{"formula": "hexagonal Al3Hf3Ta2", "sg": "P6_3/mcm", "xc": "PBEsol", "cell volume [Å³]": 294.6, "number of atoms in the cell": 16}
{"formula": "orthorhombic Co3Fe3Ni2", "sg": "Pmmm", "xc": "PET-OMat-S (machine-learned potential)", "cell volume [Å³]": 89.40, "number of atoms in the cell": 8, "volume per atom [Å³]": 11.17}